Within r²SCAN+rVV10, P$_2$H$_4$I$_3$ (C2/c) is found to have a volume of the conventional unit cell of 829.4 Å³ and a number of atoms in the cell of 36. AlAg3 (Pm-3m) was studied in GGA-PBEsol, where its unit-cell volume (4 atoms) equals 64.82 Å³. Within r²SCAN, MgP$_2$ (Pna2$_1$) is found to have a unit cell volume of 275.7 Å³ and a number of atoms in the cell of 12. AlGaZr$_6$ (P$\bar{6}$m2) was studied in GGA-PBEsol, where its unit-cell volume (8 atoms) equals 161.2 Å³ and its volume per atom equals 20.15 Å³. Within GGA-PBEsol, CuAg$_3$Co$_2$ (P3m1) is found to have a conventional cell volume of 83.47 Å³ and a number of atoms in the cell of 6. Rh3In5GaTe (Fmm2) was studied in r²SCAN, where its unit cell volume (80 atoms) equals 1618 Å³. Within GGA-PBE, Be$_2$RbCl$_5$ (P31m) is found to have a cell volume V of 207.0 Å³ and a number of formula units Z of 1. Within r²SCAN, Cs2Sn2Cl3Br3 (Pmm2) is found to have a volume of the unit cell of 376.9 Å³ and a number of atoms in the cell of 10.